Simulation summary

Rb₂AgPdF₆ [Fm-3m, no. 225] by DFT (r2SCAN) => hull distance 0.0 meV atom⁻¹, cohesive energy 3.51 eV atom⁻¹, density of states at the Fermi level 0.14 per eV per atom, unenhanced Sommerfeld coefficient γ 3.2 mJ/(mol K²), D_calc 5.08 g cm⁻³